NaFeO2 in Pc, #7, F(O) center (site 2 of 2), 1 in 16 by HSE12s => theoretical largest eigenvalue gap in the neighborhood of the Fermi level 3.233 eV, theoretical HOMO-LUMO gap 3.233 eV, net magnetic moment of the simulation cell (spin only) 1 Bohr magnetons, maximum spin magnetic moment on a single atom 4.042 Bohr magnetons
KSrCrCl6 in P-31c by r2SCAN+U+rVV10 => zz component of the K electric-field-gradient tensor in its principal axis system 0.145 ×10²¹ V/m², EFG asymmetry parameter η at the K site 0.00, K quadrupolar coupling magnitude 0.211 MHz, max. NQR freq. (K) 0.106 MHz, zz component of the Sr electric-field-gradient tensor in its principal axis system 4.60 ×10²¹ V/m², EFG asymmetry parameter η at the Sr site 0.00
B1 MgO, Cu(Mg) center, in the growth that favours it most by r2SCAN with HSE06 band edges => midgap formation energy 0.66 eV
C12H12O3SeW in P-1, #2 by r2SCAN+rVV10 => avg. Bader vol. (W) 13.8 Å^3, avg. Bader vol. (H) 6.4 Å^3, avg. Bader vol. (C) 10.6 Å^3, avg. Bader vol. (O) 19.7 Å^3, avg. Bader vol. (Se) 31.0 Å^3
BaPtSi3 in I4mm, -1.5% biaxial strain in the (001) plane by WC => mean density of states in a window of roughly ±0.2 eV centred on EF 0.313 states/eV per atom, strain energy 4.992 meV atom⁻¹, mean in-plane stress σ∥ (positive = tensile) -2.944 GPa
Cu3SbSe4 in P-43m by r²SCAN (remark: without LO-TO splitting) => ω_max(Γ) 197 cm⁻¹
NbVGe4 in C2/m by r²SCAN => reflectance at a wavelength of 450 nm 55 %, reflectance at a wavelength of 550 nm 55 %, reflectance at a wavelength of 633 nm 52 %, reflectance at a wavelength of 650 nm 52 %
8H-SiC, B(C) center, site 2b at 1/3 2/3 0.22 by r2SCAN with HSE06 band edges => zero-phonon energy for electron capture at a centre of charge 0 1.76 eV, lattice relaxation energy for electron capture by the 0 charge state 0.33 eV, ⟨ħω⟩ (e⁻ capture, initial q = 0) 93 meV, S (Huang–Rhys, lower bound) for e⁻ capture at q = 0 3.5, classical electron capture barrier ΔEb (initial charge 0) 1.55 eV, Eem (radiative e⁻ capture, initial charge 0) 1.43 eV
BiGaCrO6 in P42nm, at 600 K by r²SCAN => grain-interior phonon thermal conductivity parallel to a at 100 nm grain size 3.3 W m-1 K-1, b-axis lattice thermal conductivity of a single 100 nm grain 3.3 W m-1 K-1, grain-interior phonon thermal conductivity parallel to c at 100 nm grain size 2.9 W m-1 K-1
La3Al5O12 garnet by HSE06 => electronic dielectric constant 3.43, refractive index 1.85, Δn 0.000, sub-gap reflectivity R 0.089, clamped-ion polarisability 25.5 Å³ per formula unit
MgRuSi in Fmmm, #69 by r²SCAN => average partial charge on magnesium by Bader partitioning 1.54 e, average partial charge on ruthenium by Bader partitioning -1.62 e, average partial charge on silicon by Bader partitioning 0.08 e
PuCl4 in Cmmm, #65 by r2SCAN+rVV10 => magnetization 0.33 T
monoclinic NbSb2(20-1)/hexagonal MoSe2(0001) stack by r2SCAN+rVV10 (remark: this method failed a lab check: work of separation) => work of separation 0.37 J m⁻²
LuNi2 in Fd-3m, on the lattice of ScNi2 by optPBE-vdW => net magnetization 0.00 μ_B/atom
MoO in P-3m1, #164 by r²SCAN => density 7.19 g/cm^3, atomization energy per atom 5.61 eV/atom, electronic density of states at the Fermi level N(EF) 0.213 per eV per atom
Ni2AgZn3 in P4/mmm, #123 by r²SCAN => formation energy per atom -0.18 eV/atom